Calculated properties

Pb2ZrHfMg4 (P4/mmm) by PBEsol → unit cell volume (8 atoms) 172.0 Å³
Al3BS6 (P21/c) by r2SCAN → unit cell volume 922.8 Å³, number of atoms in the cell 40
MoMgSc (P4/nmm) by r2SCAN → unit cell volume (Z = 2) 121.9 Å³
MgHN (Ama2) by r2SCAN → unit cell volume (12 atoms) 113.9 Å³
ScZrNi2Si2 (P-6m2) by r2SCAN → unit cell volume (6 atoms) 91.32 Å³
Ga2RuSc (Fm-3m) by revPBE → unit cell volume 256.8 Å³, number of formula units Z 4
Bi2Ba3Te2S4 (R-3m) by vdW-DF-cx → unit cell volume (hexagonal axes, 33 atoms) 1039 Å³, volume per atom 31.47 Å³
GePb3C3Sn (Cm) by PBEsol → unit cell volume 328.1 Å³, number of formula units Z 2
Nb2LiAgO6 (R3) by WC → unit cell volume (hexagonal axes, 30 atoms) 346.7 Å³
chalcopyrite MgSiP2 by r²SCANh → unit cell volume (16 atoms) 332.2 Å³, volume per atom 20.76 Å³
MoZrSe4 (Pmmn) by r²SCAN+rVV10 → unit cell volume (Z = 2) 272.7 Å³, volume per atom 22.73 Å³
RaMnAs2O8 (C2/m) by r²SCAN+U → unit cell volume (Z = 2) 346.3 Å³
Ta2HfSi6 (C222) by MACE-MPA-0 (machine-learned potential) → unit cell volume 269.3 Å³, number of atoms in the cell 18
Cs2Pb2Te2Se (C2/m) by r²SCAN+rVV10 → unit cell volume 604.9 Å³, number of atoms in the cell 14
AgBi2Sc3Se8 (R3m) by r²SCAN+D3(BJ)-ATM+SOC → unit cell volume (hexagonal axes) 1145 Å³, number of formula units Z 3
Sr3MoO6 (Cmc21) by r2SCAN → unit cell volume 728.0 Å³, number of formula units Z 4
HInO2 (Pmn21) by r2SCAN → unit cell volume 80.28 Å³, number of formula units Z 2, volume per atom 10.04 Å³
Pd3MnAs2 (P-1) by r2SCAN → unit cell volume 188.0 Å³, number of formula units Z 2, volume per atom 15.67 Å³
CuPd3 (P4/mmm) by r²SCAN+SOC → unit cell volume (4 atoms) 56.43 Å³, volume per atom 14.11 Å³
PbAgSc6 (P-6m2) by r2SCAN → unit cell volume (Z = 1) 181.7 Å³
Mg2Pt4AlGa3 (Pmm2) by PET-OMAD-S (machine-learned potential) → unit cell volume 165.6 Å³, number of formula units Z 1
Ti5W3B4N4 (Amm2) by r2SCAN → unit cell volume 319.4 Å³, number of formula units Z 2, volume per atom 9.980 Å³
Y2IrGa3 (P63/mmc) by r2SCAN → unit cell volume 475.2 Å³, number of formula units Z 4
ZnHgS2 (Cm) by r2SCAN → unit cell volume 360.2 Å³, number of formula units Z 4
Rh2NbMg (Fm-3m) by r2SCAN → unit cell volume 245.0 Å³, number of formula units Z 4
Hf2CoO5 (Cmcm) by PBE → unit cell volume 434.6 Å³, number of formula units Z 4, volume per atom 13.58 Å³
LuCa3 (Pm-3m) by r2SCAN → unit cell volume 155.9 Å³, number of atoms in the cell 4, volume per atom 38.98 Å³
NiCu (P-6m2) by PBE → unit cell volume (2 atoms) 23.03 Å³
LaRhGa4SiGe (P4mm) by PET-OMat-S (machine-learned potential) → unit cell volume 153.5 Å³, number of atoms in the cell 8, volume per atom 19.18 Å³
HfCo2Si2 (I4/mmm) by MACE-MPA-0 (machine-learned potential) → unit cell volume 134.9 Å³, number of atoms in the cell 10
ScCuS2 (C2/m) by r2SCAN → unit cell volume 290.6 Å³, number of atoms in the cell 16
NiS (F-43m) by PBE → unit cell volume 128.4 Å³, number of atoms in the cell 8